First-principles data

orthorhombic CuInS₂ (Pna2₁, No. 33); DFT (r2SCAN); bulk-to-shear modulus ratio 2.69; longitudinal sound velocity 4.79 km/s; sound velocity vT (shear mode) 2.39 km/s; mean sound velocity vm 2.68 km/s; θ_Debye 288 K; minimal lattice thermal conductivity (k_min) 0.70 W m⁻¹ K⁻¹ [expt.: CuInS2 (chalcopyrite, I-42d): Debye temperature = 273 K (low-temperature limit, T to 0 K)]
hexagonal CaScPd₂As₂ (P6₃/mmc, No. 194); DFT (r2SCAN) (remark: metallic, and in good metals electrons carry most of the heat); bulk-to-shear modulus ratio 2.57; longitudinal sound velocity 4.56 km/s; sound velocity vT (shear mode) 2.31 km/s; mean sound velocity vm 2.59 km/s; θ_Debye 288 K; minimal lattice thermal conductivity (k_min) 0.71 W m⁻¹ K⁻¹
Mn2Co2Al7 (C2/m); DFT (r2SCAN) (remark: metallic, and in good metals electrons carry most of the heat); bulk-to-shear modulus ratio 1.46; longitudinal sound velocity 7.12 km/s; sound velocity vT (shear mode) 4.26 km/s; mean sound velocity vm 4.72 km/s; θ_Debye 588 K; minimal lattice thermal conductivity (k_min) 1.5 W m⁻¹ K⁻¹
defect chalcopyrite CdAl₂S₄ (I-4, No. 82); DFT (r2SCAN); bulk-to-shear modulus ratio 1.89; longitudinal sound velocity 4.94 km/s; sound velocity vT (shear mode) 2.75 km/s; mean sound velocity vm 3.06 km/s; θ_Debye 322 K; minimal lattice thermal conductivity (k_min) 0.72 W m⁻¹ K⁻¹
Ti3Pd5 (P4/mmm); DFT (r2SCAN) (remark: metallic, and in good metals electrons carry most of the heat); bulk-to-shear modulus ratio 3.65; longitudinal sound velocity 5.14 km/s; sound velocity vT (shear mode) 2.30 km/s; mean sound velocity vm 2.60 km/s; θ_Debye 311 K; minimal lattice thermal conductivity (k_min) 0.88 W m⁻¹ K⁻¹
tetragonal ordered MgIn₀.₅Al₀.₅ (P4/mmm, No. 123); DFT (r2SCAN) (remark: metallic, and in good metals electrons carry most of the heat); bulk-to-shear modulus ratio 1.98; longitudinal sound velocity 4.84 km/s; sound velocity vT (shear mode) 2.66 km/s; mean sound velocity vm 2.96 km/s; θ_Debye 321 K; minimal lattice thermal conductivity (k_min) 0.75 W m⁻¹ K⁻¹
La3Rh9B2As (P-3m1); DFT (r2SCAN) (remark: metallic, and in good metals electrons carry most of the heat); bulk-to-shear modulus ratio 6.90; longitudinal sound velocity 4.50 km/s; sound velocity vT (shear mode) 1.57 km/s; mean sound velocity vm 1.78 km/s; θ_Debye 208 K; minimal lattice thermal conductivity (k_min) 0.65 W m⁻¹ K⁻¹
rhombohedral RbHoS₂ (R-3m, No. 166); r²SCAN+rVV10; bulk-to-shear modulus ratio 1.60; longitudinal sound velocity 4.33 km/s; sound velocity vT (shear mode) 2.53 km/s; mean sound velocity vm 2.80 km/s; θ_Debye 280 K; minimal lattice thermal conductivity (k_min) 0.59 W m⁻¹ K⁻¹
Ca2La3Pt2 (C2/m); DFT (r2SCAN) (remark: metallic, and in good metals electrons carry most of the heat); bulk-to-shear modulus ratio 1.88; longitudinal sound velocity 3.01 km/s; sound velocity vT (shear mode) 1.68 km/s; mean sound velocity vm 1.87 km/s; θ_Debye 176 K; minimal lattice thermal conductivity (k_min) 0.35 W m⁻¹ K⁻¹
tetragonal BaAu₂Ge₂ (I4/mmm, No. 139); DFT (r2SCAN) (remark: metallic, and in good metals electrons carry most of the heat); bulk-to-shear modulus ratio 2.69; longitudinal sound velocity 3.25 km/s; sound velocity vT (shear mode) 1.62 km/s; mean sound velocity vm 1.81 km/s; θ_Debye 189 K; minimal lattice thermal conductivity (k_min) 0.44 W m⁻¹ K⁻¹
La2Pt4GaSi3 (P-4m2); DFT (r2SCAN) (remark: metallic, and in good metals electrons carry most of the heat); bulk-to-shear modulus ratio 3.08; longitudinal sound velocity 4.43 km/s; sound velocity vT (shear mode) 2.11 km/s; mean sound velocity vm 2.37 km/s; θ_Debye 267 K; minimal lattice thermal conductivity (k_min) 0.69 W m⁻¹ K⁻¹
rhombohedral Ba₂Pd₆ZnB (R-3m, No. 166); DFT (r2SCAN) (remark: metallic, and in good metals electrons carry most of the heat); bulk-to-shear modulus ratio 3.07; longitudinal sound velocity 3.89 km/s; sound velocity vT (shear mode) 1.85 km/s; mean sound velocity vm 2.09 km/s; θ_Debye 231 K; minimal lattice thermal conductivity (k_min) 0.58 W m⁻¹ K⁻¹